Computed values

Ta4Si5As3 in P4mm | r2SCAN meta-GGA | unit cell volume 190.3 Å³ | number of atoms in the cell 12 | volume per atom 15.86 Å³